Simulation summary

- hexagonal CdS, chlorine replacing sulfur, at the chemical potential limit most favorable to the defect: r2SCAN+rVV10 with HSE06 band edges (remark: further charges may be stable) E_form at the VBM (q = +1) -1.29 eV, E_form at the VBM (q = 0) 0.91 eV
- trigonal InGeO₃ (P3̄1m), fluorine replacing oxygen, at the chemical potential limit most favorable to the defect: r2SCAN with HSE06 band edges (remark: further charges may be stable) E_form at the VBM (q = +1) -1.36 eV, E_form at the VBM (q = -1) 4.48 eV
- orthorhombic V₂O₅ (Pnma), vacant oxygen site, 4c site at fractional coordinates (0.29, 0.25, 0.88), chemical potentials from the compound's predicted decomposition products: r2SCAN+rVV10 with HSE06 band edges (remark: further charges may be stable) E_form at the VBM (q = +2) -4.01 eV, E_form at the VBM (q = +1) -1.33 eV
- Zn4SeS3 (R3m), Se vacancy, in the growth that favours it most: r2SCAN with HSE06 band edges (remark: further charges may be stable) E_form at the VBM (q = +2) -0.46 eV, E_form at the VBM (q = +1) 1.03 eV, E_form at the VBM (q = 0) 1.50 eV, E_form at the VBM (q = -1) 3.98 eV, E_form at the VBM (q = -2) 6.28 eV
- MgF2 (Pbcn), Zn on Mg's site, in the growth that favours it most: r2SCAN with HSE06 band edges (remark: further charges may be stable) E_form at the VBM (q = +1) -2.17 eV, E_form at the VBM (q = -1) 9.58 eV, E_form at the VBM (q = -2) 18.99 eV
- Na14Mg2Te9 (P-3), Li on Mg's site, in the growth that favours it most: r2SCAN+rVV10 with HSE06 band edges (remark: further charges may be stable) E_form at the VBM (q = +1) 0.89 eV, E_form at the VBM (q = 0) 0.83 eV, E_form at the VBM (q = -1) 1.92 eV
- rhombohedral Al₃Ba₃As₅ (R3̄c), arsenic-on-aluminum antisite defect, Wyckoff position 36f (0.03, 0.48, 0.05), at the chemical potential limit most favorable to the defect: r2SCAN+rVV10 with HSE06 band edges E_form at the VBM (q = +2) 0.65 eV, E_form at the VBM (q = +1) 0.81 eV, E_form at the VBM (q = 0) 0.98 eV, E_form at the VBM (q = -1) 2.21 eV, E_form at the VBM (q = -2) 3.51 eV
- tetragonal SrS₂ (I4/mcm), oxygen replacing sulfur, at the chemical potential limit most favorable to the defect: r2SCAN with HSE06 band edges (remark: further charges may be stable) E_form at the VBM (q = 0) 2.00 eV
- monoclinic Y₂OS₂ (P2₁/c), vacant oxygen site, at the chemical potential limit most favorable to the defect: r2SCAN with HSE06 band edges (remark: further charges may be stable) E_form at the VBM (q = +2) -2.97 eV, E_form at the VBM (q = +1) -1.18 eV, E_form at the VBM (q = 0) 1.47 eV
- orthorhombic VCa₃N₃ (Cmcm), phosphorus replacing nitrogen, Wyckoff site 8g, x = 0.19, y = 0.62, z = 0.25, growth conditions minimizing the defect's E_form: r2SCAN with HSE06 band edges E_form at the VBM (q = +1) 1.63 eV, E_form at the VBM (q = 0) 1.85 eV, E_form at the VBM (q = -1) 3.56 eV, E_form at the VBM (q = -2) 6.29 eV
- hexagonal Ga₂CuAgO₄ (P6̄m2), strontium replacing silver, at the chemical potential limit most favorable to the defect: r2SCAN with HSE06 band edges E_form at the VBM (q = +1) 2.09 eV, E_form at the VBM (q = 0) 3.67 eV
- monoclinic CsSiP₂O₇F (P2₁), sulfur replacing fluorine, at the chemical potential limit most favorable to the defect: r2SCAN with HSE06 band edges (remark: further charges may be stable) E_form at the VBM (q = +3) -2.03 eV, E_form at the VBM (q = +2) -0.85 eV, E_form at the VBM (q = 0) 2.37 eV, E_form at the VBM (q = -1) 6.23 eV
- FeOCl-type TiNI, sulfur replacing nitrogen, in equilibrium with the competing phases the host would decompose into: r2SCAN+rVV10 with HSE06 band edges (remark: further charges may be stable) E_form at the VBM (q = 0) 1.25 eV
- rhombohedral ErKO₂ (R3̄m), erbium-on-potassium antisite defect, at the chemical potential limit most favorable to the defect: r2SCAN with HSE06 band edges (remark: further charges may be stable) E_form at the VBM (q = +2) -5.08 eV
- AgAl3As2Se2 (P-4m2), Se on As's site, in the growth that favours it most: r2SCAN with HSE06 band edges E_form at the VBM (q = +1) -0.39 eV, E_form at the VBM (q = 0) 1.64 eV, E_form at the VBM (q = -1) 3.84 eV
- orthorhombic Nb₂BaO₆ (Pbam), hydrogen at an interstitial site, at the chemical potential limit most favorable to the defect: r2SCAN with HSE06 band edges E_form at the VBM (q = +1) -2.08 eV, E_form at the VBM (q = -1) 5.38 eV
- chalcopyrite ZnSiAs2 (I-42d), interstitial H, in the growth that favours it most: r2SCAN with HSE06 band edges E_form at the VBM (q = +1) 1.15 eV, E_form at the VBM (q = -1) 2.73 eV
- rhombohedral ZnMgO₂ (R3̄m), zinc-on-magnesium antisite defect, at the chemical potential limit most favorable to the defect: r2SCAN with HSE06 band edges E_form at the VBM (q = +1) -0.28 eV, E_form at the VBM (q = 0) 0.30 eV
- gamma-Y2Si2O7 (P21/c), N on O's site, site 2a at 0 0 0, in the growth that favours it most: r2SCAN with HSE06 band edges E_form at the VBM (q = 0) 2.19 eV, E_form at the VBM (q = -1) 4.97 eV
- tetragonal ZnBaPF (P4/nmm), nickel replacing zinc, at the chemical potential limit most favorable to the defect: r2SCAN with HSE06 band edges E_form at the VBM (q = 0) 0.89 eV, E_form at the VBM (q = -1) 1.89 eV, E_form at the VBM (q = -2) 3.30 eV
- rhombohedral Mg₂BrCl₃ (R3̄m), sulfur replacing chlorine, at the chemical potential limit most favorable to the defect: r2SCAN+rVV10 with HSE06 band edges E_form at the VBM (q = +2) 0.38 eV, E_form at the VBM (q = +1) 0.67 eV, E_form at the VBM (q = 0) 1.75 eV, E_form at the VBM (q = -1) 4.31 eV
- monoclinic BiBO₃ (P2₁/c), beryllium replacing boron, at the chemical potential limit most favorable to the defect: r2SCAN with HSE06 band edges (remark: further charges may be stable) E_form at the VBM (q = +1) 2.79 eV, E_form at the VBM (q = 0) 1.99 eV, E_form at the VBM (q = -1) 2.38 eV
- orthorhombic In₂GeS₄ (Pnma), indium self-interstitial, at the chemical potential limit most favorable to the defect: r2SCAN with HSE06 band edges E_form at the VBM (q = +3) 0.01 eV
- orthorhombic NbCuS₃ (Pnma), vacant sulfur site, 4c site (0.42, 0.25, 0.67), most favorable growth conditions for this defect: r2SCAN with HSE06 band edges (remark: further charges may be stable) E_form at the VBM (q = +2) 0.11 eV, E_form at the VBM (q = +1) 0.90 eV, E_form at the VBM (q = 0) 1.85 eV